- hexagonal LaRu$_2$Zn$_3$ (P6/mmm, no. 191): DFT (r2SCAN) absolute value of eQV_zz/h at the ruthenium nucleus 59.7 MHz, highest Ru NQR frequency 17.9 MHz, electric field gradient V$_{zz}$ at Zn 6.51 ×10²¹ V/m², asymmetry parameter of the electric field gradient at Zn 0.33, absolute value of eQV_zz/h at the zinc nucleus 19.2 MHz, highest Zn NQR frequency 5.64 MHz
- tetragonal LaNi$_2$P$_4$ (I4/mmm, no. 139): DFT (r2SCAN) mean Bader effective charge Q$_B$ of La 1.73 e, mean Bader effective charge Q$_B$ of Ni -0.01 e, mean Bader effective charge Q$_B$ of P -0.43 e
- Sm2Ir2Ge (Immm), (101) surface: DFT (r2SCAN) electron work function 3.04 eV
- orthorhombic Ca$_2$ZnMoN$_4$ (Pmn2$_1$, no. 31): DFT (r2SCAN) static k value 12.9
- Tb3Co4Sn13 (Pm-3n): DFT (r2SCAN) 5d-projected local density of states at the Fermi level per eV per terbium atom 0.39, 3d-projected local density of states at the Fermi level per eV per cobalt atom 0.46, 5s-projected local density of states at the Fermi level per eV per tin atom 0.041, 5p-projected local density of states at the Fermi level per eV per tin atom 0.24
- skutterudite cobalt triarsenide, V$_{\mathrm{Co}}$: r2SCAN with HSE06 band edges (remark: further charges may be stable) number of unpaired electrons per defect of charge -2 1
- amorphous In60Ge26Sn14 oxide: r2SCAN+rVV10 (remark: a learned potential made the glass; this method failed its lab check; its conductivities tend to be low) k$_{AF}$ (T = 300 K) 0.754 W m⁻¹ K⁻¹, 300 K thermal diffusivity 0.307 mm²/s
- monoclinic Cd$_5$ZnO$_6$ (C2/m, no. 12), H$_{\mathrm{i}}$: r2SCAN, against HSE06's band edges formation energy of interstitial H⁺ with the Fermi level at the valence band maximum -0.86 eV
- trigonal Ti$_3$C$_2$N (P-3m1, no. 164): DFT (r2SCAN) lowest ω$_{opt}$(Γ) (< 0 if imaginary) 182.3 1/cm
- orthorhombic W$_3$Rh$_5$ (Amm2, no. 38), pressure: 3 GPa: DFT (PBEsol) calculated energy gap 0.00 eV
- Ba4AmO5 (I4): DFT (r2SCAN) absolute value of the spin moment μ$_S$ at the Am site (SOC included) 5.44 Bohr magnetons
- monoclinic Sn$_3$Se$_2$S$_2$ (C2/m, no. 12), p-type conduction: HSE06 + spin-orbit coupling thermoelectric power at 300 K and a carrier density of 1e+18 cm⁻³ 533 uV/K, thermoelectric power at 300 K and a carrier density of 1e+19 cm⁻³ 336 uV/K, thermoelectric power at 300 K and a carrier density of 1e+20 cm⁻³ 146 uV/K, thermoelectric power at 300 K and a carrier density of 1e+21 cm⁻³ 31 uV/K
- monoclinic ordered Sn$_{0.2}$Si$_{0.8}$C (Cm, no. 8), B$_{\mathrm{C}}$ (site 2 of 5), substitution level 1/15: PET-MAD-S 1.6 (machine-learned potential) substitutional energy 1.42 eV
- amorphous Fe–Al–B alloy (68 at.% Fe, 5 at.% Al and 27 at.% B): DFT (r2SCAN) (remark: a learned potential made the glass) volumetric mass density 6.901 g/cm³, average coordination number Z 11.93, mean bond length 2.438 Å, per-atom formation energy -0.025 eV atom⁻¹
- monoclinic Ag$_2$ZnSiO$_4$ (Pc, no. 7): r2SCANh ε$_{inf}$ 3.72, lowest Γ-point optical vibrational wavenumber 43 1/cm, max. Gamma-point phonon frequency (incl. LO/TO splitting) 972 1/cm
- SrB2S4 (Cccm): DFT (r2SCAN) lowest ω$_{opt}$(Γ) (< 0 if imaginary) 53.80 1/cm, lattice thermal conductivity (κ$_{xx}$ + κ$_{yy}$ + κ$_{zz}$)/3 at 300 K 8.531 W m⁻¹ K⁻¹, mean κ$_{lat}$ of the monoisotopic crystal at T = 300 K 8.810 W m⁻¹ K⁻¹
- orthorhombic AgCrTiS$_4$ (I2$_1$2$_1$2$_1$, no. 24), neutral V$_{\mathrm{Cr}}$, Cr-rich limit: DFT (r2SCAN) defect formation enthalpy ΔH$_f$ 4.32 eV
- rhombohedral Ca$_2$Pt$_3$Zn (R-3m, no. 166): DFT (r2SCAN) critical temperature T$_c$ (Coulomb pseudopotential μ* = 0.10) 0.00 K, critical temperature T$_c$ (Coulomb pseudopotential μ* = 0.16) 0.00 K
- monoclinic NaTl$_3$In$_2$Br$_6$ (C2/m, no. 12): r2SCAN+rVV10 electron density-of-states effective mass 0.59 m_e, 300 K effective density of conduction-band states N$_C$ 1.1e+19 cm^-3, energy separation between the two lowest conduction bands 0.95 eV, hole effective mass 0.89 m_e, valence band DOS mass 1.4 m_e, N$_v$ at 300 K 4.4e+19 cm^-3
- orthorhombic BeSnN$_2$ (Pna2$_1$, no. 33), p-type conduction: r2SCAN + spin-orbit coupling thermoelectric power at 600 K and a carrier density of 1e+18 cm⁻³ 649 uV/K, thermoelectric power at 600 K and a carrier density of 1e+19 cm⁻³ 452 uV/K, thermoelectric power at 600 K and a carrier density of 1e+20 cm⁻³ 268 uV/K, thermoelectric power at 600 K and a carrier density of 1e+21 cm⁻³ 131 uV/K
- rhombohedral cesium hexafluorobismuthate (CsBiF$_6$) (R-3, no. 148), Sn$_{\mathrm{Bi}}$, in the growth environment that most promotes this defect: r2SCAN with HSE06 band edges (remark: further charges may be stable) formation energy (charge 0, Fermi level at VBM) 0.96 eV, formation energy (charge -1, Fermi level at VBM) 4.56 eV
- clinopyroxene magnesium metagermanate, Mg$_{\mathrm{i}}$, in the growth environment that most promotes this defect: r2SCAN with HSE06 band edges (remark: further charges may be stable) formation energy (charge +2, Fermi level at VBM) -1.82 eV, formation energy (charge +1, Fermi level at VBM) 1.57 eV, formation energy (charge 0, Fermi level at VBM) 4.27 eV
- monoclinic ordered MgSnAs$_{0.5}$P$_{1.5}$ (C2, no. 5), negative charge carriers (e⁻): r2SCAN + spin-orbit coupling thermoelectric power at 600 K and a carrier density of 1e+18 cm⁻³ -402 uV/K, thermoelectric power at 600 K and a carrier density of 1e+19 cm⁻³ -235 uV/K, thermoelectric power at 600 K and a carrier density of 1e+20 cm⁻³ -182 uV/K, thermoelectric power at 600 K and a carrier density of 1e+21 cm⁻³ -115 uV/K
- SiO$_2$(001) (P4$_1$2$_1$2)/HfO$_2$(001) (P4$_2$/nmc) stack: r2SCAN+rVV10 separation work 3.06 J/m2, closest atomic contact across the interface 1.64 Å, potential step due to the interface dipole 1.27 eV